formula & symmetry & functional & mean Bader charge on hafnium atoms [e] & mean Bader charge on zirconium atoms [e] & mean Bader charge on titanium atoms [e] & mean Bader charge on nickel atoms [e] & mean Bader charge on palladium atoms [e] & mean Bader charge on arsenic atoms [e] \\
\hline
PdNi$_{3}$TiZrHfAs$_{4}$ & Pm, monoclinic & r2SCAN meta-GGA & 1.63 & 1.67 & 1.43 & -0.17 & -0.48 & -0.93 \\